Within r2SCAN, the zinc rhodium fluoride ZnRhF6 (R-3) is found to have a mean spins with what they induce (Rh) of 1 μB.
the rubidium manganese iron chloride RbMnFeCl5 (C2/c) was studied in r2SCAN+U+rVV10, where its mean spins with what they induce (Mn) equals 5 μB and its mean spins with what they induce (Fe) equals 4 μB.
Sr2LaPtO6 (Fm-3m) was studied in r2SCAN, where its mean spins with what they induce (Pt) equals 0.97 μB.
CaFeO2Cl (C2/m) was studied in r2SCAN, where its mean spins with what they induce (Fe) equals 4.77 μB.